We ran r2SCAN+rVV10 with HSE06 band edges on Li on Zn's site in CdZn4Te4Se (space group Imm2) (site 4d at 0 0.4 0.03) and found that its acceptor ionization energy (−1/0) is 0.04 eV and its transition level ε(−1/0) measured down from the CBM is 1.98 eV.
When SnIn<sub>2</sub>ZnSr (space group I4mm) is calculated with Eliashberg theory (on r2SCAN's linear response, with PBEsol's spin-orbit correction), the r2SCAN electronic specific heat coefficient γ, including any spin-orbit correction is 3.82 mJ/(mol K²), the anisotropic Migdal–Eliashberg critical temperature T<sub>c</sub> (r²SCAN, SOC-corrected where applicable) is 0.2 K, the r2SCAN electron-phonon coupling constant λ including any spin-orbit correction is 0.40, the r2SCAN superconducting transition temperature from isotropic Eliashberg theory including any spin-orbit correction is 0.1 K, the clean-limit London penetration depth (r2SCAN, with any spin-orbit correction) is 63 nm and the ξ<sub>clean</sub> (r²SCAN, incl. spin-orbit coupling correction, if any) is 5651 nm.
When ordered Mg<sub>0.75</sub>Hg<sub>0.25</sub>O (space group Cmmm) is calculated with r2SCAN (remark: without LO-TO splitting), the ω<sub>max</sub>(Γ) is 579 cm^-1.
When ScCuBaTe<sub>3</sub> (space group Cmcm) is calculated with r2SCAN+rVV10 and r2SCAN, the effective LO phonon energy ħω_LO is 22 meV.
When Co<sub>2</sub>MnHf (space group Fm-3m) is calculated with r2SCAN, the real part of the dielectric function at 633 nm is 13 and the ε<sub>2</sub> at 633 nm is 22.
When FeRh<sub>4</sub>La<sub>2</sub>As<sub>3</sub> (space group P-4m2) is calculated with PBEsol, the DOS near E<sub>F</sub> (about ±0.2 eV) is 0.576 states/eV per atom, the spin polarisation near the Fermi level is -8.57 %, the arithmetic mean of the Voigt and Reuss shear moduli is 61.47 GPa, the Young's modulus (Voigt–Reuss–Hill average) is 162.7 GPa, the C<sub>11</sub> is 226.2 GPa and the C<sub>12</sub> is 99.02 GPa.
We ran MACE-MPA-0 (machine-learned potential) on Mg5Pd4Co (space group P4/mmm) and found that its C<sub>44</sub> is 58.32 GPa, its Voigt-Reuss-Hill Poisson ratio ν<sub>VRH</sub> is 0.317, its polycrystalline longitudinal sound velocity is 4.601 km s⁻¹, its aggregate shear-wave velocity V<sub>S</sub> is 2.384 km s⁻¹ and its Debye temperature Θ<sub>D</sub> from the average sound velocity is 317.4 K.
When PbSn<sub>2</sub>Ta<sub>9</sub> (space group C2/m) (-3.6% biaxial strain in the (100) plane) is calculated with r2SCAN, the min. optical phonon freq. at Γ (imag. as negative) is 59.98 cm^-1.
When C32H34N4O6 (space group P-1) is calculated with r2SCAN+rVV10, the mean Bader basin volume V<sub>Bader</sub> of C is 9.5 Å^3, the mean Bader basin volume V<sub>Bader</sub> of H is 5.9 Å^3, the mean Bader basin volume V<sub>Bader</sub> of O is 16.6 Å^3 and the mean Bader basin volume V<sub>Bader</sub> of N is 15.5 Å^3.
When ZnNaP (space group P4/nmm) is calculated with r2SCAN + SOC (remark: The undoped crystal's own electrons and holes change the coefficient by 10 μV/K or more up to 10¹⁸ per cm³ at 900 K, and the second set's often at heavier doping and lower temperature too. Those values hang on the gap, and on giving electrons and holes the same relaxation time. r2SCAN usually makes a gap too narrow. HSE06 gives these bands a gap of 1.75 eV), the intrinsic electron or hole concentration at 600 K is 6.4e+14 cm^-3 and the intrinsic electron or hole concentration at 900 K is 6.2e+16 cm^-3.
When SrVAsO6 (space group P-31c) is calculated with r2SCAN, the V 3d orbital occupancy per atom is 2.8, the centroid of the occupied V 3d PDOS (E<sub>VBM</sub> = 0) is -3.05 eV, the As 4s orbital occupancy per atom is 0.6, the centroid of the occupied As 4s PDOS (E<sub>VBM</sub> = 0) is -8.40 eV, the As 4p orbital occupancy per atom is 1.1 and the centroid of the occupied As 4p PDOS (E<sub>VBM</sub> = 0) is -4.91 eV.
We ran r2SCAN+U on the (001) surface of Ba2NiF6 (space group I4/mmm) (ending in half a plane of Ba over F, from the bulk band edges) and found that its surface ionisation energy is 5.86 eV.
When Zn<sub>2</sub>Ti<sub>3</sub>N (space group P4<sub>1</sub>32) is calculated with r2SCAN, the net magnetization is 0.38 μB/atom.
When Co<sub>2</sub>LaSi (space group Cmcm) is calculated with r2SCAN, the heat of formation is -0.39 eV atom⁻¹.
We ran r2SCAN+rVV10 on PdBiSb (space group P4/nmm) and found that its σ<sub>abs</sub>/V for a small spherical nanoparticle in water at λ = 400–700 nm is 14 μm²/μm³ and its σ<sub>abs</sub>/V for a small spherical nanoparticle in water at λ = 700–1350 nm is 3.4 μm²/μm³.
We ran r2SCAN+rVV10 on SrPd<sub>2</sub>(111) [Fd-3m] grown on Nb<sub>2</sub>O<sub>5</sub>(100) [C2/c] (remark: this method failed a lab check: work of separation) and found that its work of interfacial separation is 1.40 J m-2.
When AlRh<sub>2</sub>Mg<sub>4</sub>Si (space group P-6m2) is calculated with r2SCAN, the bulk elastic modulus is 92 GPa.
We ran r2SCAN on Y3NiAl3Sn2 (space group P-62m) and found that its ρλ product along the least favorable axis is 27.1 ×10⁻¹⁶ Ω m².
When AgLa<sub>3</sub>O<sub>6</sub> (space group P2/m) is calculated with r2SCAN, the O 2p orbital occupancy per atom is 4.8 and the centroid of the occupied O 2p PDOS (E<sub>VBM</sub> = 0) is -1.48 eV.
When Ir<sub>3</sub>La<sub>2</sub>Ge<sub>5</sub> (space group Ibam) is calculated with r2SCAN, the shear modulus μ is 65.1 GPa, the Young's modulus E is 169 GPa, the Poisson's coefficient ν is 0.30, the mass density is 10.7 g/cm^3, the inverse volume compressibility is 140 GPa and the A^U is 0.16.
We ran r2SCAN on the (010) surface of CaMgGe2O6 (space group C2/c) (ending in MgO2 over CaO2) and found that its tensile surface stress τ averaged over in-plane directions is 0.8 N/m.
When In vacancy in In4Sn3O12 (space group P1) (site 1a at 0 0 0) is calculated with r2SCAN with HSE06 band edges, the transition level ε(+1/+2) measured from the VBM is 1.14 eV, the transition level ε(+1/+2) measured down from the CBM is 1.60 eV, the transition level ε(0/+1) measured from the VBM is 1.71 eV and the donor ionization energy (0/+1) is 1.04 eV.
We ran r2SCAN with HSE06 band edges on Tm on Y's site in Y2ZnS4 (space group Pnma) (site 4a at 0 0 0, in the growth that favours it most) and found that its E<sub>form</sub> (E<sub>F</sub> at midgap) is 0.01 eV.
We ran r2SCAN, at 300 K with vibrations on AlInO<sub>3</sub> (space group P6<sub>3</sub>/mmc) and found that its mean atomic volume at room temperature (r²SCAN, lattice vibrations included) is 10.97 Å³/atom.